1. ordered CdS₀.₅Te₀.₅ (space group P3m1): DFT-r2SCAN volume of the conventional unit cell (4 atoms) 120.8 Å³
2. Si₃GeSn₂ (space group I4̄m2): DFT-r2SCAN volume of the conventional unit cell (12 atoms) 301.9 Å³
3. WN (space group P6₃/mmc): DFT-r2SCAN volume of the conventional unit cell 40.76 Å³, number of atoms in the cell 4
4. NbPI (space group P6̄m2): rev-vdW-DF2 volume of the conventional unit cell (6 atoms) 151.0 Å³
5. ZrVI6 (space group P-31m): rev-vdW-DF2 volume of the conventional unit cell (8 atoms) 293.2 Å³
6. WSn₃S₃Se₅ (space group Pm): rev-vdW-DF2 volume of the conventional unit cell (Z = 1) 295.2 Å³
7. PdAuPb₈ (space group C222): DFT-PBE volume of the conventional unit cell (20 atoms) 596.8 Å³, volume per atom 29.84 Å³
8. C15 ZrV₂: MACE-MPA-0 (machine-learned potential) volume of the conventional unit cell 398.0 Å³, number of formula units Z 8, volume per atom 16.58 Å³
9. Au2In3 (space group P63/mmc): DFT-r2SCAN volume of the conventional unit cell (Z = 2) 231.7 Å³
10. AgZnInS3 (space group Cm): rev-vdW-DF2 volume of the conventional unit cell (12 atoms) 274.9 Å³
11. Hg3Zn2Te5 (space group Imm2): Stillinger-Weber (force field) volume of the conventional unit cell (20 atoms) 629.1 Å³
12. CeRu₆B₄ (space group P6̄): DFT-r2SCAN volume of the conventional unit cell (Z = 1) 135.4 Å³, volume per atom 12.31 Å³
13. HfTaO₄ (space group C2/m): PET-OMat-S (machine-learned potential) volume of the conventional unit cell (24 atoms) 337.2 Å³
14. Fe3ZnCd2 (space group P4/mmm): DFT (LDA) volume of the conventional unit cell (6 atoms) 81.17 Å³
15. K₂CdSiTe₄ (space group Fmm2): PET-OMAD-S (machine-learned potential) volume of the conventional unit cell (Z = 12) 3030 Å³, volume per atom 31.56 Å³
16. tetragonal LaOCl (space group P4/nmm): optB88-vdW volume of the conventional unit cell (6 atoms) 117.2 Å³
17. CdNiO₃ (space group R3̄): r2SCAN+U+rVV10 volume of the conventional unit cell (hexagonal axes, 30 atoms) 322.5 Å³, volume per atom 10.75 Å³
18. CsNa₂P (space group R3m): SevenNet-0 (machine-learned potential) volume of the conventional unit cell (hexagonal axes) 435.0 Å³, number of formula units Z 3
19. Bi2SO6 (space group Ccce): DFT-PBEsol volume of the conventional unit cell (36 atoms) 475.4 Å³
20. wurtzite ZnS: DFT-PBEsol volume of the conventional unit cell (Z = 2) 78.91 Å³, volume per atom 19.73 Å³
21. BaMg5Hg2 (space group Immm): DFT-r2SCAN volume of the conventional unit cell 420.8 Å³, number of formula units Z 2
22. BaHo₂ZnO₅ (space group Pnma): revPBE+D3 volume of the conventional unit cell 493.2 Å³, number of formula units Z 4
23. RhSn2 (space group I4/mcm): DFT-HSE06 volume of the conventional unit cell (12 atoms) 232.6 Å³
24. Ag2V2F15 (space group P-1): r2SCAN+U volume of the conventional unit cell 326.0 Å³, number of formula units Z 1, volume per atom 17.16 Å³